[DFT-r2SCAN] AlSb: unit cell volume = 235.0 Å³, number of formula units Z = 4, volume per atom = 29.38 Å³
[PET-MAD-S 1.6 (machine-learned potential)] In4As3Sb (P-43m, no. 215): unit cell volume = 239.8 Å³, number of formula units Z = 1
[MACE-MPA-0 (machine-learned potential)] DyIrAl2 (Cmcm) (remark: not the ground state): volume of the unit cell (Z = 4) = 305.4 Å³, volume per atom = 19.09 Å³
[PET-OMat-S+D3(BJ) (machine-learned potential)] InGa5Al2Sb8 (Cm): conventional cell volume (32 atoms) = 949.5 Å³
[DFT-r2SCAN] wurtzite GaAs (P63mc, no. 186): unit cell volume (Z = 2) = 90.99 Å³
[DFT-r2SCAN] InSe (I4/mmm, no. 139): unit cell volume = 200.5 Å³, number of atoms in the cell = 8, volume per atom = 25.07 Å³
[DFT-PBE] In3GaBi4 (Cm): conventional cell volume = 615.9 Å³, number of formula units Z = 2
[PET-OMat-S (machine-learned potential)] Hf6O (P-31c): volume of the conventional unit cell (Z = 2) = 274.2 Å³, volume per atom = 19.58 Å³
[r2SCAN+rVV10] beta-ZnP2O6: unit cell volume = 921.6 Å³, number of formula units Z = 8
[DFT-PBEsol] HfTiN (Pmn21): unit cell volume = 81.31 Å³, number of formula units Z = 2, volume per atom = 13.55 Å³
[DFT-r2SCAN] TaNb3AsBi3 (Pmm2, no. 25): volume of the conventional unit cell = 173.3 Å³, number of formula units Z = 1
[DFT-PBEsol] Mg (Fm-3m, no. 225): unit cell volume = 90.61 Å³, number of atoms in the cell = 4, volume per atom = 22.65 Å³